First-principles data

## BiFeMg2O6 (space group R3), at T = 300 K
r²SCAN+U results
phonon frequency at 50% of cumulative κ_lat (grain size 100 nm): 81 cm^-1
phonon frequency at 90% of cumulative κ_lat (grain size 100 nm): 201 cm^-1

## HfMoNiSi2 (space group I-4m2), on the lattice of HfCoNiSi2
r²SCAN+rVV10 results
density of states within about 0.2 eV of the Fermi energy: 0.646 states/eV per atom

## Rb4SiSnTe6 (space group P1)
r²SCAN+rVV10 results
mean Bader effective charge QB of Rb: 0.80 e
mean Bader effective charge QB of Sn: 0.79 e
mean Bader effective charge QB of Si: 0.92 e
mean Bader effective charge QB of Te: -0.82 e

## HfGeTe (space group P4/nmm), electrons
r²SCAN + SOC results
remark: The undoped crystal's own electrons and holes change the coefficient by 10 μV/K or more up to 10²¹ per cm³ at 300 K, up to 10²¹ at 600 K and up to 10²¹ at 900 K, and the second set's often at heavier doping and lower temperature too. Those values, of which some even have their sign reversed, hang on the overlap, and on giving electrons and holes the same relaxation time. r2SCAN can close a real gap. HSE06 gives these bands no gap
S at carrier concentration 1e+18 cm⁻³ and T = 900 K: -1 μV/K
S at carrier concentration 1e+19 cm⁻³ and T = 900 K: -1 μV/K
S at carrier concentration 1e+20 cm⁻³ and T = 900 K: -1 μV/K

## F-43m AlP(110) on R-3m RbNdO2(10-14)
r²SCAN+rVV10 results
work of separation (WoS): 0.99 J m-2
shortest nearest-neighbor distance across the interface: 1.78 Å
interface dipole (ID): 3.49 eV

## CsF4PdRb (space group Pmmm)
r2SCAN results
E_form: -2.38 eV per atom

## BiFe2InO6 (space group R3)
r²SCAN+U results
mean Bader effective charge QB of Bi: 1.98 e
mean Bader effective charge QB of Fe: 1.89 e
mean Bader effective charge QB of In: 1.95 e
mean Bader effective charge QB of O: -1.29 e

## (101)-oriented TiO(SO4)·H2O surface (space group P212121), half a layer of O termination above 2 O and O, from the bulk band edges
r2SCAN results
surface electron affinity (EA): 5.17 eV